Rb2TbYS4 (P2/m, no. 10) by r2SCAN+rVV10 => unit cell volume (8 atoms) 216.5 Å³, volume per atom 27.06 Å³